DFT results

| Formula | Space group | Theory | Result |
|---|---|---|---|
| MgNi₂O₃ | Immm | r²SCAN+U | cell volume 110.2 Å³; number of atoms in the cell 12 |
| Y₃Te₂ | Pnma | r²SCAN+rVV10 | cell volume 566.4 Å³; number of atoms in the cell 20 |
| tetragonal CsN₃ | I4/mcm | r²SCAN | cell volume (Z = 4) 348.6 Å³; volume per atom 21.79 Å³ |
| Sr₂PtZn | R3m | optB86b-vdW | cell volume (hexagonal axes, Z = 3) 386.4 Å³ |
| CaFe₂O₄ | R-3m | r²SCAN | cell volume (hexagonal axes) 259.1 Å³; number of atoms in the cell 21 |
| Si₄C₃Ge | P-43m | MS-PBEl | cell volume (Z = 1) 102.3 Å³ |
| CuMgCrTe₃ | P-31m | r²SCAN+rVV10 | cell volume 295.1 Å³; number of formula units Z 2; volume per atom 24.59 Å³ |
| ordered Si₀.₃₇₅Ge₀.₆₂₅ | R3m | PBEsol | cell volume (hexagonal axes, 24 atoms) 519.8 Å³; volume per atom 21.66 Å³ |